We ran GGA-PBE on calcium aluminum silicide (CaAl2Si2) (P-3m1) and found that its volume of the conventional unit cell (Z = 1) is 106.1 Å³ and its volume per atom is 21.21 Å³.

When B2 RhAl (Pm-3m) is calculated with GGA-PBEsol, the volume of the conventional unit cell (Z = 1) is 26.25 Å³.

When PdAuNiSn2 intermetallic (P3m1) is calculated with GGA-PBEsol, the volume of the conventional unit cell (Z = 1) is 90.26 Å³.

When Ca2MoCu intermetallic (Pmc21) is calculated with r²SCAN, the volume of the conventional unit cell (80 atoms) is 2232 Å³.